First-principles data

MACE-MPA-0 (machine-learned potential) run on CuCrO4 (Cmcm) finished: volume of the unit cell (Z = 4) = 301.8 Å³, volume per atom = 12.57 Å³
DFT-LDA run on CHN (I4mm) finished: volume of the unit cell = 65.70 Å³, number of atoms in the cell = 6
PET-OMAD-S (machine-learned potential) run on ordered BaMg0.75Zn0.25 (P4/mmm) finished: volume of the unit cell = 297.0 Å³, number of atoms in the cell = 8, volume per atom = 37.13 Å³
r2SCAN meta-GGA run on Zn3Cd2Mg3S8 (Cmm2) finished: volume of the unit cell = 705.7 Å³, number of formula units Z = 2, volume per atom = 22.05 Å³
rev-vdW-DF2 run on SnMoS2Te2 (P-6m2) finished: volume of the unit cell = 141.7 Å³, number of atoms in the cell = 6
r2SCAN meta-GGA run on Al4ZnCdO8 (R3m) finished: volume of the unit cell (hexagonal axes) = 422.9 Å³, number of formula units Z = 3, volume per atom = 10.07 Å³
HSE06 hybrid DFT run on InVO4 (P-1) finished: volume of the unit cell = 528.5 Å³, number of formula units Z = 6
r2SCAN meta-GGA run on MoP (molybdenum monophosphide) (P63/mmc) finished: volume of the unit cell (Z = 2) = 57.78 Å³
HISS run on LiNbO2 (P63/mmc) finished: volume of the unit cell (Z = 2) = 74.87 Å³
r2SCAN meta-GGA run on EuKRb2F6 (P21/c) finished: volume of the unit cell = 405.2 Å³, number of atoms in the cell = 20, volume per atom = 20.26 Å³
MACE-MPA-0+D3(BJ) (machine-learned potential) run on Cd2SnCaO4 (P1) finished: volume of the unit cell (Z = 2) = 265.8 Å³
r²SCAN+U run on VTiCsF6 (Imma) finished: volume of the unit cell = 594.0 Å³, number of formula units Z = 4
HSEsol run on CuNi3 (R-3m) (remark: doubtful) finished: volume of the unit cell (hexagonal axes) = 130.7 Å³, number of formula units Z = 3, volume per atom = 10.89 Å³
r2SCAN meta-GGA run on Al3BSb2As2 (Pmm2) finished: volume of the unit cell (8 atoms) = 187.3 Å³
SevenNet-0 (machine-learned potential) run on cubic BaTiO3 (Pm-3m) finished: volume of the unit cell (5 atoms) = 65.72 Å³
DFT-LDA run on Te (C2/m) finished: volume of the unit cell = 188.4 Å³, number of atoms in the cell = 6